Calculated properties

compound & symmetry & method & remark & result \\
\hline
amorphous Ta50Ti24La15Nb11 oxide & - & r2SCAN+rVV10 & a learned potential made the glass & c$_v$ (harmonic, 500 K) 0.422 J/(g K); c$_v$ (harmonic, 600 K) 0.437 J/(g K) \\
K$_2$CaThSe$_4$ & P2/m & r2SCAN+rVV10 & - & K rms displacement from equilibrium along a, ⟨u_a²⟩^(1/2), at 298 K 0.136 Å; r.m.s. amplitude of vibration of potassium parallel to the b axis at 298 K 0.133 Å; rms vibrational amplitude of potassium in the c direction at 298 K 0.121 Å; Ca rms displacement from equilibrium along a, ⟨u_a²⟩^(1/2), at 298 K 0.095 Å; r.m.s. amplitude of vibration of calcium parallel to the b axis at 298 K 0.103 Å; rms vibrational amplitude of calcium in the c direction at 298 K 0.113 Å \\
FrNa2PS4 & I-42m & r2SCAN+rVV10 & - & 3p orbital population per P atom (occupied states) 2.8; 3p orbital population per S atom (occupied states) 4.9; occupied S 3p band centre relative to the VBM -1.68 eV \\
Ta2Nb3Mo2 & C2/m & DFT (r2SCAN) & - & Drude plasma frequency 5.92 eV; RMS Fermi velocity 5.08 ×10⁵ m/s; product of resistivity and mean free path 7.75 ×10⁻¹⁶ Ω m²; minimum unscreened plasma frequency 5.81 eV; plasma frequency along the direction where it is highest 6.14 eV; resistivity scaling figure of merit ρλ for the best axis 7.30 ×10⁻¹⁶ Ω m² \\